Crystal  Space group  Functional  Result
TaNbB4  Immm  DFT (r2SCAN)  quadrupole coupling size (Nb) 34.4 MHz; highest NQR line (Nb) 5.74 MHz; field gradient Vzz (B) 0.05 ×10²¹ V/m²; field gradient's asymmetry (B) 0.07; quadrupole coupling size (B) 0.049 MHz; highest NQR line (B) 0.024 MHz
SrAu4Ga2Al  R-3m  DFT (r2SCAN)  quadrupole coupling size (Ga) 35.3 MHz; highest NQR line (Ga) 17.7 MHz; field gradient Vzz (Al) 0.61 ×10²¹ V/m²; field gradient's asymmetry (Al) 0.00; quadrupole coupling size (Al) 2.18 MHz; highest NQR line (Al) 0.653 MHz
ZnGaON  Pmc21  DFT (r2SCAN)  quadrupole coupling size (Ga) 45.7 MHz; highest NQR line (Ga) 23.1 MHz; field gradient Vzz (O) 3.66 ×10²¹ V/m²; field gradient's asymmetry (O) 0.65; quadrupole coupling size (O) 2.26 MHz; highest NQR line (O) 0.634 MHz
K3IBrCl  P21/m  r²SCAN+rVV10  quadrupole coupling size (Br) 12.9 MHz; highest NQR line (Br) 7.14 MHz; field gradient Vzz (Cl) -0.77 ×10²¹ V/m²; field gradient's asymmetry (Cl) 0.51; quadrupole coupling size (Cl) 1.53 MHz; highest NQR line (Cl) 0.797 MHz
CsLiAc2Se4  Cmcm  r²SCAN+rVV10  quadrupole coupling size (Li) 0.052 MHz; highest NQR line (Li) 0.026 MHz; field gradient Vzz (Ac) 5.79 ×10²¹ V/m²; field gradient's asymmetry (Ac) 0.53
Ba2Pd2Al3  C2/m  DFT (r2SCAN)  quadrupole coupling size (Pd) 139 MHz; highest NQR line (Pd) 39.6 MHz
ScZr5Al2  Pbam  DFT (r2SCAN)  quadrupole coupling size (Al) 0.346 MHz; highest NQR line (Al) 0.092 MHz
CsMnS2  C2/m  r²SCAN+rVV10  quadrupole coupling size (Mn) 5.74 MHz; highest NQR line (Mn) 1.65 MHz
Ca2Au6Zn3  R-3c  DFT (r2SCAN)  quadrupole coupling size (Zn) 14.2 MHz; highest NQR line (Zn) 3.87 MHz
Sr2MgRh2  P4/mbm  DFT (r2SCAN)  quadrupole coupling size (Mg) 12.7 MHz; highest NQR line (Mg) 3.80 MHz; field gradient Vzz (Rh) -5.50 ×10²¹ V/m²; field gradient's asymmetry (Rh) 0.20
MnNi14Zn  Amm2  DFT (r2SCAN)  quadrupole coupling size (Zn) 1.37 MHz; highest NQR line (Zn) 0.376 MHz
MnGaGe  P4/nmm  DFT (r2SCAN)  quadrupole coupling size (Ga) 25.9 MHz; highest NQR line (Ga) 13.0 MHz; field gradient Vzz (Ge) -6.79 ×10²¹ V/m²; field gradient's asymmetry (Ge) 0.00; quadrupole coupling size (Ge) 32.2 MHz; highest NQR line (Ge) 5.36 MHz
Zr2V2Ru  I4/mmm  DFT (r2SCAN)  quadrupole coupling size (V) 3.27 MHz; highest NQR line (V) 0.699 MHz; field gradient Vzz (Ru) -3.07 ×10²¹ V/m²; field gradient's asymmetry (Ru) 0.08; quadrupole coupling size (Ru) 34.1 MHz; highest NQR line (Ru) 10.2 MHz
TaNb6Mo  Cmmm  DFT (r2SCAN)  quadrupole coupling size (Mo) 0.360 MHz; highest NQR line (Mo) 0.101 MHz
C12H12Cl2N2Pt  C2/c  r²SCAN+rVV10  quadrupole coupling size (Cl) 39.5 MHz; highest NQR line (Cl) 19.8 MHz
K4U3TiO12  I4/mmm  r²SCAN+U  quadrupole coupling size (Ti) 31.7 MHz; highest NQR line (Ti) 6.80 MHz
NbMoPd4  Pmmm  DFT (r2SCAN)  quadrupole coupling size (Mo) 0.776 MHz; highest NQR line (Mo) 0.230 MHz
V2PdC  R-3m  DFT (r2SCAN)  quadrupole coupling size (Pd) 69.3 MHz; highest NQR line (Pd) 20.8 MHz; field gradient Vzz (C) 0.10 ×10²¹ V/m²; field gradient's asymmetry (C) 0.00
Ti2Zn2In  Cmmm  DFT (r2SCAN)  quadrupole coupling size (Zn) 11.2 MHz; highest NQR line (Zn) 3.11 MHz; field gradient Vzz (In) -9.20 ×10²¹ V/m²; field gradient's asymmetry (In) 0.99; quadrupole coupling size (In) 172 MHz; highest NQR line (In) 26.2 MHz
Ta2Mn3Ru  P63/mmc  DFT (r2SCAN)  quadrupole coupling size (Mn) 10.5 MHz; highest NQR line (Mn) 2.99 MHz; field gradient Vzz (Ru) -1.44 ×10²¹ V/m²; field gradient's asymmetry (Ru) 0.17; quadrupole coupling size (Ru) 16.0 MHz; highest NQR line (Ru) 4.76 MHz
La5In2Bi2  Cmce  r²SCAN+rVV10  quadrupole coupling size (Bi) 99.9 MHz; highest NQR line (Bi) 16.1 MHz
LaMnO4  I41/amd  r²SCAN+U  quadrupole coupling size (Mn) 36.0 MHz; highest NQR line (Mn) 10.8 MHz; field gradient Vzz (O) 7.85 ×10²¹ V/m²; field gradient's asymmetry (O) 0.09; quadrupole coupling size (O) 4.86 MHz; highest NQR line (O) 1.46 MHz
Rb2Na2PaSe4  C2/m  r²SCAN+rVV10  quadrupole coupling size (Na) 0.607 MHz; highest NQR line (Na) 0.304 MHz
beta-NaBH4  P42/nmc  DFT (r2SCAN)  quadrupole coupling size (B) 0.0056 MHz; highest NQR line (B) 0.0028 MHz; field gradient Vzz (H) 1.80 ×10²¹ V/m²; field gradient's asymmetry (H) 0.01; quadrupole coupling size (H) 0.124 MHz; highest NQR line (H) 0.094 MHz